Computed values

Al6 Ga1 Zr1 (space group Cmmm, orthorhombic) by r2SCAN meta-GGA -> bulk modulus 92 GPa
SrPbO2 (space group P21/m) by r²SCAN+rVV10 -> effective mass of electrons 0.96 m0
ErAs (space group Fm-3m) by r²SCAN + SOC (remark: The undoped crystal's own electrons and holes change the coefficient by 10 μV/K or more up to 10²⁰ per cm³ at 300 K, up to 10²¹ at 600 K and up to 10²¹ at 900 K, and the second set's often at heavier doping and lower temperature too. Those values, of which some even have their sign reversed, hang on the overlap, and on giving electrons and holes the same relaxation time. r2SCAN can close a real gap. In the DFT code and without spin-orbit coupling, HSE06 gives these bands no gap) -> intrinsic charge-carrier density (n_i, 300 K) 3.4e+20 cm^-3, intrinsic charge-carrier density (n_i, 600 K) 3.5e+20 cm^-3, intrinsic charge-carrier density (n_i, 900 K) 3.8e+20 cm^-3
Pd2 Sc2 Zn1 (space group Immm, orthorhombic), in the Sc2Ni2Zn lattice by r2SCAN meta-GGA -> ρ(300 K) 22.6 μΩ·cm
Cr1 Mo2 Se4 Te2 (space group Pc, monoclinic) by r²SCAN+rVV10 -> Fermi-level density of states 0.060 per eV per atom
paradamite (Zn2(AsO4)(OH)) by r2SCAN meta-GGA -> effective mass of electrons at an angle of 15° to [110] 0.35 m0, effective mass of electrons at an angle of 16° to [1−10] 0.36 m0, effective mass of electrons at an angle of 14° to [10−1] 0.39 m0
Cs5KAsI3 (space group P1), no spin by r2SCAN meta-GGA -> formation enthalpy -1.17 eV per atom
Zr2VPd4As4 (space group Pm) by r2SCAN meta-GGA -> formation enthalpy -0.77 eV per atom
C5H5Cl3Ti (space group P21/m, monoclinic), pressurized to 1.5 GPa by r²SCAN+D3(BJ) -> computed E_g^dir 2.760 eV
Ni9 Sb1 Sn2 (space group P4/mmm, tetragonal) by r2SCAN meta-GGA -> mean Bader effective charge Q_B of Ni -0.17 e, mean Bader effective charge Q_B of Sn 0.57 e, mean Bader effective charge Q_B of Sb 0.35 e
Ca1 Co1 (space group R-3m, rhombohedral) by r²SCAN+rVV10 -> mean atomic volume 24.8 Å3/atom
CuInS2(101)/CuAlSe2(101) junction, lattice match 3 by r²SCAN+rVV10 with HSE06 band edges (remark: this method missed its lab check) -> hole barrier from CuInS2 into CuAlSe2 0.33 eV, electron barrier from CuAlSe2 into CuInS2 -0.79 eV
La1 Mo1 O5 (space group P21/c, monoclinic) by r²SCAN shifted to the HSE06 gap -> long-wavelength limit of the optical refractive index n_∞ 1.95, electronic part of the relative permittivity (ε_el) 3.79, index of refraction at 589 nm 1.99, optical birefringence (λ → ∞) 0.028, 589 nm birefringence 0.028, V-number 29
Mn1 Ni1 Pd6 S8 (space group P2/m, monoclinic) by HSE06 hybrid DFT -> total magnetic moment per atom 0.30 μB per atom
magnesium dicarbide (MgC2) (space group P42/mnm, tetragonal), +1% equibiaxial strain in (001) by r2SCAN meta-GGA -> out-of-plane strain normal to (001) -0.673 %
Ge1 I4 In2 (space group C2/m, monoclinic) by BEEF-vdW -> effective mass of electrons 0.20 m0
YNiGa2 (space group Cmmm) by r2SCAN meta-GGA -> plasma energy ħω_p 4.95 eV, root-mean-square Fermi velocity 6.06 ×10⁵ m/s, λ × ρ_0 12.5 ×10⁻¹⁶ Ω m², lowest plasma frequency ω_p 2.36 eV, maximum plasma energy ħω_p 5.99 eV, ρλ along the most favorable axis 8.42 ×10⁻¹⁶ Ω m²
Pd1 Ta4 (space group Fmmm, orthorhombic) by r2SCAN meta-GGA -> mean atomic volume 17.3 Å3/atom
Mg3 Mn1 O4 (space group I4/mmm, tetragonal) by r2SCAN meta-GGA -> magnetic ordering temperature in the mean-field approximation 276 K, θ_CW -281 K, speed of the fastest magnons 13 km/s
Fr1 Pm1 Se2 (space group R-3m, rhombohedral) by r²SCAN+rVV10 -> effective mass of electrons 0.47 m0
La3 N1 O2 (space group Fddd, orthorhombic) by r2SCAN meta-GGA -> 5d-projected local density of states at the Fermi level per eV per lanthanum atom 0.50, 4f-projected local density of states at the Fermi level per eV per lanthanum atom 0.11, 2p-projected local density of states at the Fermi level per eV per oxygen atom 0.038, 2p-projected local density of states at the Fermi level per eV per nitrogen atom 0.051
F6 La1 V1 (space group Fm-3m, cubic) by r²SCAN+U -> magnitude of e²qQ/h at the V site 10.7 MHz, V NQR frequency ν_NQR (highest line) 2.29 MHz, electric field gradient (EFG) V_zz at fluorine nuclei 7.02 ×10²¹ V/m², F-site field-gradient asymmetry parameter 0.25
CaGaGe (space group P63/mmc), holes by r²SCAN + SOC (remark: The undoped crystal's own electrons and holes change the coefficient by 10 μV/K or more up to 10²¹ per cm³ at 300 K, up to 10²¹ at 600 K and up to 10²¹ at 900 K, and the second set's often at heavier doping and lower temperature too. Those values, of which some even have their sign reversed, hang on the overlap, and on giving electrons and holes the same relaxation time. r2SCAN can close a real gap. HSE06 gives these bands no gap) -> 900 K Seebeck coefficient when doped to 1e+18 carriers per cubic centimeter -43 μV K⁻¹, 900 K Seebeck coefficient when doped to 1e+19 carriers per cubic centimeter -43 μV K⁻¹, 900 K Seebeck coefficient when doped to 1e+20 carriers per cubic centimeter -42 μV K⁻¹, 900 K Seebeck coefficient when doped to 1e+21 carriers per cubic centimeter -31 μV K⁻¹
C2 Cr3 Mo2 (space group C2/m, monoclinic) by r2SCAN meta-GGA -> inverse volume compressibility 278 GPa